Calculations on Ni₄SiGe₃ (Pm) with PET-OMat-S (machine-learned potential) yield a conventional cell volume of 106.1 Å³ and a number of formula units Z of 1.

With r2SCAN, we obtain for CaAg₃Si₂ (Cmmm) a conventional cell volume of 224.0 Å³, a number of atoms in the cell of 12 and a volume per atom of 18.67 Å³.